First-principles data

Compound	Symmetry	Functional	Result
CaLaPd8B2	P6/mmm	r2SCAN meta-GGA	Ca 3d projected DOS at the Fermi level (states/eV per Ca atom) 0.10; La 5d projected DOS at the Fermi level (states/eV per La atom) 0.26; La 4f projected DOS at the Fermi level (states/eV per La atom) 0.043; Pd 4d projected DOS at the Fermi level (states/eV per Pd atom) 0.12; B 2p projected DOS at the Fermi level (states/eV per B atom) 0.20
Al₂CuPt₂CrTi₂	P4̄m2, #115	r2SCAN meta-GGA	Ti 3d projected DOS at the Fermi level (states/eV per Ti atom) 0.47; Cr 3d projected DOS at the Fermi level (states/eV per Cr atom) 0.78; Pt 5d projected DOS at the Fermi level (states/eV per Pt atom) 0.17; Cu 3d projected DOS at the Fermi level (states/eV per Cu atom) 0.090; Al 3p projected DOS at the Fermi level (states/eV per Al atom) 0.15
GaAu₄Ge	P4/mmm, #123	r2SCAN meta-GGA	Au 5d projected DOS at the Fermi level (states/eV per Au atom) 0.12; Ga 4s projected DOS at the Fermi level (states/eV per Ga atom) 0.12; Ga 4p projected DOS at the Fermi level (states/eV per Ga atom) 0.42; Ge 4s projected DOS at the Fermi level (states/eV per Ge atom) 0.11; Ge 4p projected DOS at the Fermi level (states/eV per Ge atom) 0.49
Zn₁₅Pt₂Y₂	R3̄m, #166	r2SCAN meta-GGA	Y 4d projected DOS at the Fermi level (states/eV per Y atom) 1.12; Pt 5d projected DOS at the Fermi level (states/eV per Pt atom) 0.27; Zn 3d projected DOS at the Fermi level (states/eV per Zn atom) 0.010
MgMnPt2	Cmmm	r2SCAN meta-GGA	Mn 3d projected DOS at the Fermi level (states/eV per Mn atom) 0.21; Pt 5d projected DOS at the Fermi level (states/eV per Pt atom) 0.14
Ag₃Ca₁₀Sr	Fm3̄m, #225	r2SCAN meta-GGA	Sr 4d projected DOS at the Fermi level (states/eV per Sr atom) 1.19; Ca 3d projected DOS at the Fermi level (states/eV per Ca atom) 0.60; Ag 4d projected DOS at the Fermi level (states/eV per Ag atom) 0.024
Al₃Zn₂NiHf₃	P6̄2m, #189	r2SCAN meta-GGA	Hf 5d projected DOS at the Fermi level (states/eV per Hf atom) 0.56; Ni 3d projected DOS at the Fermi level (states/eV per Ni atom) 0.25; Zn 3d projected DOS at the Fermi level (states/eV per Zn atom) 0.019; Al 3p projected DOS at the Fermi level (states/eV per Al atom) 0.19
ThCd2	P6/mmm	r2SCAN meta-GGA	Th 6d projected DOS at the Fermi level (states/eV per Th atom) 1.19; Th 5f projected DOS at the Fermi level (states/eV per Th atom) 0.39; Cd 4d projected DOS at the Fermi level (states/eV per Cd atom) 0.017